Simulation summary

Within PBE disordered spins, mean field, HfTiMn4Rh6 [#12] (transition: Curie) is found to have a mean-field Curie temperature from disordered spins of 351 K.